{"formula": "AgMg4Sc3", "sg": "#123", "xc": "r²SCAN", "average QTAIM atomic volume of Sc [Å3]": 18.5, "average QTAIM atomic volume of Mg [Å3]": 20.7, "average QTAIM atomic volume of Ag [Å3]": 37.0}
{"formula": "CaCuAl", "sg": "P4/nmm", "xc": "DFT-LDA", "heat of formation [eV atom⁻¹]": -0.28}
{"formula": "BiCrS2", "sg": "#12", "xc": "r2SCAN+rVV10", "electronic density of states near the Fermi level (within about 0.4 eV) [states/eV per atom]": 0.131, "maximum atom-resolved spin moment [Bohr magnetons]": 2.867}
{"formula": "kesterite copper zinc silicon selenide", "xc": "r²SCAN", "m_e* [m_e]": 0.15}
{"formula": "ordered AgAlSe1.5S0.5", "sg": "#5", "case": "Se_Al center, in the growth regime where the defect forms most readily", "xc": "r2SCAN with HSE06 band edges", "formation energy ΔE_f with the Fermi level at the center of the bandgap [eV]": 1.93}
{"formula": "MnS5Sr2Zr", "sg": "#36", "case": "temp. 600 K", "xc": "r²SCAN", "κ_lat [W/m·K]": 0.82, "isotopically pure lattice thermal conductivity [W/m·K]": 0.82, "phonon thermal conductivity κ_ph in grains of size 100 nm [W/m·K]": 0.74, "phonon thermal diffusivity D_ph [mm²/s]": 0.47, "constant-volume volumetric heat capacity ρc_v [MJ/(m³ K)]": 1.74, "heat-capacity-weighted anharmonic linewidth (% of frequency)": 7.5}
{"formula": "In5Ga3Sb4As4", "sg": "R3m", "xc": "r²SCAN", "volume per atom [Å³/atom]": 29.6}
{"formula": "B4CaMo3O12", "sg": "#5", "xc": "r2SCAN+U", "heat of formation [eV atom⁻¹]": -2.50}
{"formula": "Am2CrGa6", "sg": "#225", "xc": "r²SCAN", "average QTAIM charge of Am [e]": 1.19, "average QTAIM charge of Cr [e]": 0.53, "average QTAIM charge of Ga [e]": -0.49}
{"formula": "Ba3Nb2O9Sr", "sg": "#164", "xc": "HSE", "calculated direct band gap [eV]": 4.50, "calculated band gap in the presence of spin-orbit coupling [eV]": 4.43}
{"formula": "Ir5PtW2", "sg": "#38", "case": "neutral V_W center (site 1 of 2), cell size N_atoms = 32", "xc": "r2SCAN-L", "electronic density of states near the Fermi level (within about 0.4 eV) [states/eV per atom]": 0.594}
{"formula": "Li4Ta3NbO12", "sg": "R3", "case": "at 300 K", "xc": "r²SCAN", "frequency below which phonons contribute 50% of κ_L [cm⁻¹]": 71, "frequency below which phonons contribute 90% of κ_L [cm⁻¹]": 144}